1. RbNbH₂Cl₈ (P1̄, No. 2): r²SCAN+rVV10 shifted to the HSE06 gap threshold energy for direct absorption of 1 per micrometer 3.48 eV, calculated energy difference ΔE (absorption onset minus band gap) 0.07 eV, threshold energy for direct absorption of 10 per micrometer 3.61 eV, absorption coefficient at 589 nm from direct transitions 0.00 per μm, ideal solar cell efficiency for a 0.5 μm thick absorber with direct absorption only 1.3 %
2. Sc₆InP₂S₃ (C2/m, No. 12): r2SCAN meta-GGA ρλ product along the least favorable axis 29.4 ×10⁻¹⁶ Ω m²
3. Y₄RuCo (I422, No. 97): DFT-LDA average DOS within approximately ±0.2 eV of the Fermi level 1.194 states/eV per atom
4. Rh₂PdB₂ (Cc, No. 9): r2SCAN meta-GGA bandwidth of hyperbolic dispersion 0.00 eV, ⟨ε_2^inter⟩ (800–2500 nm) 31
5. Fd-3m Ge(110) on F-43m CuBr(110): r²SCAN+rVV10 with HSE06 band edges (remark: not checked against measurements) band offset VBM(film) − VBM(substrate) 1.21 eV, band offset CBM(film) − CBM(substrate) -0.31 eV; vs measured: the interface of Ge with CuBr: valence band offset = 0.7 eV (Ge's edge is the higher, photoemission), conduction band offset = 1.6 eV (in size, photoemission)
6. KCr₅Te₆Se₂ (C2/m, No. 12): r²SCAN+rVV10 calculated band gap 0.00 eV
7. HgBeTe₂ (I4̄2d, No. 122), Te on the Hg site: HSE06 hybrid DFT (-/2-) CTL above the VBM 1.47 eV, (-/2-) CTL below the CBM 0.44 eV
8. Ba₃Co(CN)₃ (P6₃/m, No. 176), 300 K: r2SCAN meta-GGA median lifetime of heat-carrying phonons along the direction of highest thermal conductivity 12 ps
9. In₂Ti₂O₇ (C2/m, No. 12), substitutional Al on the Ti site: r²SCAN with HSE06 band edges (2+/+) CTL below the CBM 4.00 eV, (+/0) CTL above the VBM 1.16 eV, donor ionization energy (+/0) 3.71 eV, acceptor ionization energy (0/-) 1.22 eV, (0/-) CTL below the CBM 3.64 eV
10. Cs₂PtI₄ (I4/mmm, No. 139): r²SCAN+rVV10 Cs 5p orbital occupancy per atom 6.0, cesium 5p band centre (filled states only, valence band top at zero) -7.52 eV, Pt 5d orbital occupancy per atom 9.0, platinum 5d band centre (filled states only, valence band top at zero) -1.58 eV, I 5p orbital occupancy per atom 5.4, iodine 5p band centre (filled states only, valence band top at zero) -1.66 eV
11. Ga₂AlCrO₆ (R3, No. 146): r²SCAN+U net magnetization 0.00 μ_B/atom
12. Sc₄Hf₂Sn₃N₃ (C2/c, No. 15): r2SCAN meta-GGA bare plasma frequency ω_pl 3.98 eV, root-mean-square Fermi velocity 5.55 ×10⁵ m/s, resistivity–mean free path product (ρλ) 18.9 ×10⁻¹⁶ Ω m², minimum plasma frequency 2.50 eV, ω_p,max 4.55 eV, product of bulk resistivity and mean free path (ρ_0λ) along the optimal axis 15.4 ×10⁻¹⁶ Ω m²